DFT-r2SCAN predicts that InAlB2N4 [Pm] has a conduction-band effective mass of 0.37 m₀.
r²SCAN+U predicts that Mg7NiO8 [P4/mmm] has an energy above the hull (EAH) of 1 meV per atom and a calculated density of 3.99 g/cm^3.
DFT-r2SCAN gives Ga₄InAg₃Ca₂ [P4̄m2, no. 115] a reflectance trough wavelength of 440 nm and a reflectance at the dip of 48 %.
DFT-r2SCAN gives Sn₃GaBa₂ [Cm, no. 8] a ⟨ε_2^inter⟩ (800–2500 nm) of 10.
DFT-r2SCAN predicts that HfZrTiPd4As4 [Pm] has a C11 of 183 GPa, a C12 of 107 GPa, a C13 of 90.8 GPa, a C22 of 196 GPa, a C23 of 110 GPa and a C33 of 249 GPa.
DFT-r2SCAN gives Li on Zn's site next to S on O's site in wurtzite ZnO [P63mc] (remark: Li_Zn probably holds its hole too weakly here) a pair binding energy for Li_Zn⁻ + S_O⁰ -> (Li_Zn-S_O)⁻ (> 0 is attractive) of 0.02 eV.
DFT-PBEsol predicts that InKRb₂Br₄ [P2/m, no. 10] (uniaxial [001] strain of -1%) has a wavenumber of the lowest-lying optical phonon at the Brillouin zone centre (negative if imaginary) of 28.50 cm^-1, an orientationally averaged electronic relative permittivity ε_r,∞ of 3.201 and a n_∞ (orientational average) of 1.789.
DFT-r2SCAN predicts that Zn₂MgTe₃ [Cc, no. 9] has a G of 20 GPa and an elastic modulus (E) of 52 GPa.
DFT-r2SCAN predicts that AlNiDy₃S₇ [P6₃, no. 173] has a site-averaged Ni spin moment (incl. induced contributions) of 1.91 μB.
r²SCAN+rVV10 shifted to the HSE06 gap predicts that SnScCuTe₃ [Pnma, no. 62] has a refractive index extrapolated to infinite wavelength of 3.97, a high-frequency dielectric constant of 15.7, a 589 nm refractive index of 5.88, a long-wavelength refractive-index anisotropy of 0.112, an optical birefringence at 589 nm of 0.725 and an optical absorption edge at 1 μm⁻¹ (direct transitions only) of 1.60 eV.
DFT-r2SCAN predicts that TiY₅P₆ [C2/m, no. 12] has a Bader partial charge averaged over Y sites of 1.82 e, a Bader partial charge averaged over Ti sites of 1.66 e and a Bader partial charge averaged over P sites of -1.79 e.
PET-OMAD-S+D3(BJ) (machine-learned potential) predicts that ordered In₀.₇₅Ga₀.₂₅SbSe [Cm, no. 8] has a cell volume per atom of 29 Å^3/atom.